Simulation summary

a-Sn$_{0.4}$Ga$_{0.36}$Al$_{0.24}$O$_x$ | r²SCAN+rVV10 (remark: a learned potential made the glass) | Cahill-Watson-Pohl minimum thermal conductivity at T = 300 K: 1.1 W m⁻¹ K⁻¹ | Cahill-Pohl minimum thermal conductivity at high temperature: 1.3 W m⁻¹ K⁻¹ | longitudinal sound velocity: 5.89 km/s | shear wave speed: 3.04 km/s
a-Si$_{0.38}$Zr$_{0.36}$La$_{0.26}$O$_x$ | r²SCAN+rVV10 (remark: a learned potential made the glass) | Cahill-Watson-Pohl minimum thermal conductivity at T = 300 K: 0.94 W m⁻¹ K⁻¹ | Cahill-Pohl minimum thermal conductivity at high temperature: 1.1 W m⁻¹ K⁻¹ | longitudinal sound velocity: 5.31 km/s | shear wave speed: 2.78 km/s
a-Si-Ca-O-N (cation ratio Si:Ca = 77:23, N/(N+O) = 0.18) | r²SCAN+rVV10 (remark: a learned potential made the glass) | Cahill-Watson-Pohl minimum thermal conductivity at T = 300 K: 1.1 W m⁻¹ K⁻¹ | Cahill-Pohl minimum thermal conductivity at high temperature: 1.3 W m⁻¹ K⁻¹ | longitudinal sound velocity: 6.34 km/s | shear wave speed: 3.63 km/s
a-La$_{0.5}$Nb$_{0.24}$Zr$_{0.21}$Hf$_{0.05}$O$_x$ | r²SCAN+rVV10 (remark: a learned potential made the glass) | Cahill-Watson-Pohl minimum thermal conductivity at T = 300 K: 0.81 W m⁻¹ K⁻¹ | Cahill-Pohl minimum thermal conductivity at high temperature: 0.88 W m⁻¹ K⁻¹ | longitudinal sound velocity: 4.77 km/s | shear wave speed: 2.37 km/s
amorphous indium tin oxide (In$_{0.65}$Sn$_{0.35}$O$_{1.675}$) | r²SCAN+rVV10 (remark: a learned potential made the glass) | Cahill-Watson-Pohl minimum thermal conductivity at T = 300 K: 0.89 W m⁻¹ K⁻¹ | Cahill-Pohl minimum thermal conductivity at high temperature: 0.99 W m⁻¹ K⁻¹ | longitudinal sound velocity: 4.96 km/s | shear wave speed: 2.49 km/s
a-Si$_{0.52}$Mg$_{0.37}$Al$_{0.11}$O$_x$ | r²SCAN+rVV10 (remark: a learned potential made the glass) | Cahill-Watson-Pohl minimum thermal conductivity at T = 300 K: 1.2 W m⁻¹ K⁻¹ | Cahill-Pohl minimum thermal conductivity at high temperature: 1.4 W m⁻¹ K⁻¹ | longitudinal sound velocity: 6.49 km/s | shear wave speed: 3.71 km/s
a-Ge–As–Se (30 at.% Ge, 5 at.% As and 65 at.% Se) | r²SCAN+rVV10 (remark: a learned potential made the glass; its conductivities tend to be high) | Cahill-Watson-Pohl minimum thermal conductivity at T = 300 K: 0.26 W m⁻¹ K⁻¹ | Cahill-Pohl minimum thermal conductivity at high temperature: 0.26 W m⁻¹ K⁻¹ | longitudinal sound velocity: 2.20 km/s | shear wave speed: 1.22 km/s
amorphous Si62N38 at 2.305 g/cm³ | r²SCAN+rVV10 (remark: a learned potential made the glass) | Cahill-Watson-Pohl minimum thermal conductivity at T = 300 K: 1.2 W m⁻¹ K⁻¹ | Cahill-Pohl minimum thermal conductivity at high temperature: 1.6 W m⁻¹ K⁻¹ | longitudinal sound velocity: 8.29 km/s | shear wave speed: 5.03 km/s
a-Al$_{0.66}$Mg$_{0.22}$Zr$_{0.12}$O$_x$ | r²SCAN+rVV10 (remark: a learned potential made the glass) | Cahill-Watson-Pohl minimum thermal conductivity at T = 300 K: 1.3 W m⁻¹ K⁻¹ | Cahill-Pohl minimum thermal conductivity at high temperature: 1.7 W m⁻¹ K⁻¹ | longitudinal sound velocity: 7.20 km/s | shear wave speed: 3.94 km/s